Computed values

rhombohedral KScO$_2$ [R3m]
functional: RS-DDH
theoretical E$_g$^dir: 6.849 eV

Hf2TiSi2 [P4/mbm], (111) surface
functional: r²SCAN
E$_{surf}$: 2.24 J/m^2

triclinic Ti$_2$PdS$_6$ [P$\bar{1}$]
functional: MS-B86bl
electron band mass: 0.32 m0

monoclinic BiZnF$_5$ [C2/c]
functional: r²SCAN
remark: has imaginary modes; without LO-TO splitting
highest optical phonon frequency at Γ: 519 1/cm